Simulation summary

compound; space group; case; theory; remark; result; lab value
Ba4MgSb3O12; Im-3m; -; r²SCAN; -; density of states at the Fermi level 0.075 per eV per atom; -
4H-SiC; -; carbon-site oxygen (OC), Wyckoff site 2b, x = 1/3, y = 2/3, z = 0.44; HSE; further charges may be stable; full width at half maximum of the emission band at 300 K for hole capture at charge +1 0.48 eV; -
Fr2LiSbAt6; Fm-3m; -; r2SCAN+rVV10; -; "Bader volume averaged over Fr sites 47.6 Å³; Bader volume averaged over Li sites 4.2 Å³; Bader volume averaged over Sb sites 24.3 Å³; Bader volume averaged over At sites 55.3 Å³"; -
Au3AlGa2Se6; C2/m; -; HSE; -; calculated bandgap 1.13 eV; -
CuSiAsO; R3m; -; HSE; -; "calculated Eg^dir 1.633 eV; mh* (harmonic average over directions) 0.327 m_e"; -
MgGeP2; Pna21; -; r²SCAN; -; "ρ_calc 2.98 g/cc; cohesive energy (E_coh) 3.49 eV per atom"; MgGeP2 (sphalerite, F-43m): density = 2.92 g/cm³ (298 K, X-ray)
MoCo6Ti5; Cmmm; -; r²SCAN; -; V/N 13.4 Å³ per atom; -
Ti3MnFe2; P4/mmm; -; r²SCAN; doubtful; net spin moment 0.11 μB/atom; -